Task: estimate the r²SCAN result for Mg3Nb2O8 [Cmce].
Answer: cell volume V 623.0 Å³, number of atoms in the cell 52 and volume per atom 11.98 Å³